Laboratory data

| compound | unit cell volume, experimental |
|---|---|
| Na2SO3 (P-3, Z = 2) | 159.1 Å³, or 13.26 Å³ per atom |
| TiO2 (C5 (anatase) type, I41/amd, Z = 4) | 133.6 Å³, or 11.13 Å³ per atom |